With r2SCAN, we obtain for F11 Hf2 La1 (space group Ibam) a rms displacement along one axis at 298 K (La) of 0.071 Å, a rms displacement along one axis at 298 K (Hf) of 0.069 Å and a rms displacement along one axis at 298 K (F) of 0.140 Å.
With r2SCAN+U, we obtain for Ca2 Fe1 Ga1 O5 (space group Pnma) a rms displacement along one axis at 298 K (Ca) of 0.087 Å, a rms displacement along one axis at 298 K (Fe) of 0.072 Å, a rms displacement along one axis at 298 K (Ga) of 0.068 Å and a rms displacement along one axis at 298 K (O) of 0.086 Å.
With r2SCAN, we obtain for Cr4 Se8 Sn1 (space group R-3m) a rms displacement along one axis at 298 K (Cr) of 0.107 Å, a rms displacement along one axis at 298 K (Sn) of 0.119 Å and a rms displacement along one axis at 298 K (Se) of 0.107 Å.
Calculations on Ge1 K1 S4 Y1 (space group P21) with r2SCAN+rVV10 yield a rms displacement along one axis at 298 K (K) of 0.164 Å, a rms displacement along one axis at 298 K (Y) of 0.103 Å, a rms displacement along one axis at 298 K (Ge) of 0.101 Å and a rms displacement along one axis at 298 K (S) of 0.115 Å.
Calculations on zinc tungsten oxide (space group C2/c) with r2SCAN+rVV10 yield a rms displacement along one axis at 298 K (Zn) of 0.096 Å, a rms displacement along one axis at 298 K (W) of 0.070 Å and a rms displacement along one axis at 298 K (O) of 0.092 Å.
With r2SCAN, we obtain for alpha-zinc metaphosphate a rms displacement along one axis at 298 K (Zn) of 0.085 Å, a rms displacement along one axis at 298 K (P) of 0.071 Å and a rms displacement along one axis at 298 K (O) of 0.094 Å.
With r2SCAN+U, we obtain for BaCrP2O7 (space group P-1) a rms displacement along one axis at 298 K (Ba) of 0.097 Å, a rms displacement along one axis at 298 K (Cr) of 0.095 Å, a rms displacement along one axis at 298 K (P) of 0.083 Å and a rms displacement along one axis at 298 K (O) of 0.107 Å.
Calculations on Cd2 Mg1 Se4 Zn1 (space group I-4) with r2SCAN+rVV10 yield a rms displacement along one axis at 298 K (Mg) of 0.125 Å, a rms displacement along one axis at 298 K (Cd) of 0.136 Å, a rms displacement along one axis at 298 K (Zn) of 0.125 Å and a rms displacement along one axis at 298 K (Se) of 0.115 Å.
Calculations on calcium chloride hydroxide (space group P63mc) with r2SCAN yield a rms displacement along one axis at 298 K (Ca) of 0.111 Å, a rms displacement along one axis at 298 K (O) of 0.108 Å, a rms displacement along one axis at 298 K (H) of 0.185 Å and a rms displacement along one axis at 298 K (Cl) of 0.118 Å.
Calculations on Cu1 Sc1 Si1 (space group P-62m) with r2SCAN yield a rms displacement along one axis at 298 K (Sc) of 0.072 Å, a rms displacement along one axis at 298 K (Cu) of 0.082 Å and a rms displacement along one axis at 298 K (Si) of 0.071 Å.
Calculations on YMnGe (space group Pnma) with r2SCAN yield a rms displacement along one axis at 298 K (Y) of 0.076 Å, a rms displacement along one axis at 298 K (Mn) of 0.086 Å and a rms displacement along one axis at 298 K (Ge) of 0.081 Å.
Calculations on trimanganese silicide (space group Fm-3m) with r2SCAN yield a rms displacement along one axis at 298 K (Mn) of 0.064 Å and a rms displacement along one axis at 298 K (Si) of 0.077 Å.
With r2SCAN+U, we obtain for MnRh2O4 (space group Fd-3m) a rms displacement along one axis at 298 K (Mn) of 0.077 Å, a rms displacement along one axis at 298 K (Rh) of 0.057 Å and a rms displacement along one axis at 298 K (O) of 0.072 Å.
With r2SCAN+U, we obtain for Ca3 Mg1 Mn1 O6 (space group R-3c) a rms displacement along one axis at 298 K (Ca) of 0.072 Å, a rms displacement along one axis at 298 K (Mg) of 0.072 Å, a rms displacement along one axis at 298 K (Mn) of 0.055 Å and a rms displacement along one axis at 298 K (O) of 0.077 Å.
With r2SCAN+U, we obtain for As1 Fe1 O6 Sr2 (space group Fm-3m) a rms displacement along one axis at 298 K (Sr) of 0.073 Å, a rms displacement along one axis at 298 K (Fe) of 0.060 Å, a rms displacement along one axis at 298 K (As) of 0.049 Å and a rms displacement along one axis at 298 K (O) of 0.085 Å.
With r2SCAN+rVV10, we obtain for fibrous red elemental phosphorus (space group P-1) a rms displacement along one axis at 298 K (P) of 0.129 Å.
Calculations on baddeleyite-type titania with r2SCAN yield a rms displacement along one axis at 298 K (Ti) of 0.058 Å and a rms displacement along one axis at 298 K (O) of 0.070 Å.
Calculations on Ag3VSe3S (space group R3m) with r2SCAN+rVV10 yield a rms displacement along one axis at 298 K (Ag) of 0.199 Å, a rms displacement along one axis at 298 K (V) of 0.124 Å, a rms displacement along one axis at 298 K (Se) of 0.162 Å and a rms displacement along one axis at 298 K (S) of 0.157 Å.
Calculations on calcite-type vanadium(III) borate with r2SCAN+U yield a rms displacement along one axis at 298 K (V) of 0.055 Å, a rms displacement along one axis at 298 K (B) of 0.064 Å and a rms displacement along one axis at 298 K (O) of 0.068 Å.
With r2SCAN, we obtain for LiSi2B (space group P42/nmc) a rms displacement along one axis at 298 K (Li) of 0.122 Å, a rms displacement along one axis at 298 K (Si) of 0.066 Å and a rms displacement along one axis at 298 K (B) of 0.070 Å.
With r2SCAN, we obtain for Li2 O6 Pa1 W1 (space group P-1) a rms displacement along one axis at 298 K (Li) of 0.121 Å, a rms displacement along one axis at 298 K (Pa) of 0.064 Å, a rms displacement along one axis at 298 K (W) of 0.060 Å and a rms displacement along one axis at 298 K (O) of 0.092 Å.
Calculations on Cs1 Gd1 O12 P4 (space group P21/c) with r2SCAN yield a rms displacement along one axis at 298 K (Cs) of 0.131 Å, a rms displacement along one axis at 298 K (Gd) of 0.072 Å, a rms displacement along one axis at 298 K (P) of 0.076 Å and a rms displacement along one axis at 298 K (O) of 0.101 Å.
With r2SCAN, we obtain for B1 Dy1 Pt3 (space group P4mm) a rms displacement along one axis at 298 K (Dy) of 0.088 Å, a rms displacement along one axis at 298 K (Pt) of 0.072 Å and a rms displacement along one axis at 298 K (B) of 0.085 Å.
With r2SCAN+rVV10, we obtain for As1 Au1 Ca1 Sr1 (space group F-43m) a rms displacement along one axis at 298 K (Sr) of 0.107 Å, a rms displacement along one axis at 298 K (Ca) of 0.113 Å, a rms displacement along one axis at 298 K (Au) of 0.142 Å and a rms displacement along one axis at 298 K (As) of 0.105 Å.